At the r2SCAN meta-GGA level, LaMgCu₂ (Fm-3m, cubic) shows a unit cell volume (Z = 4) of 325.1 Å³. According to r2SCAN meta-GGA, Ba₄O₃ (P-43m, cubic) has a cell volume (Z = 1) of 222.2 Å³. According to r2SCAN+rVV10, AuScTe₃ (P1, triclinic) has a unit-cell volume of 2261 Å³, a number of formula units Z of 16 and a volume per atom of 28.26 Å³. According to optB86b-vdW, nitrosyl tetrafluoroborate (Cm, monoclinic) has a unit cell volume (Z = 2) of 183.0 Å³. According to optB88-vdW, In₄BiSb₃ (P-43m, cubic) has a unit cell volume of 304.1 Å³ and a number of atoms in the cell of 8. At the r2SCAN meta-GGA level, ScVGeH (I4/mmm, tetragonal) shows a unit-cell volume of 207.8 Å³ and a number of formula units Z of 4. According to HSE06 hybrid DFT, SrAg₂Cu (R3m, rhombohedral) has a cell volume V (hexagonal axes) of 290.8 Å³, a number of atoms in the cell of 12 and a volume per atom of 24.23 Å³. According to r2SCAN meta-GGA, TiHfCN (P4/mmm, tetragonal) has a volume of the unit cell of 44.30 Å³, a number of atoms in the cell of 4 and a volume per atom of 11.07 Å³.